DFT results

formula & space group & theory & remark & result \\
\hline
CaLuNO & Pmma & r²SCAN+D4 & - & hole mass (harmonic mean over directions) 0.519 m_e \\
amorphous Bi$_{2}$O$_{3}$-Ga$_{2}$O$_{3}$-PbO (molar ratio 61.8:20:18.2) & - & r²SCAN+rVV10 & a learned potential made the glass; this method failed its lab check; its conductivities tend to be low & Allen-Feldman thermal conductivity (600 K) 0.486 W/(m K) \\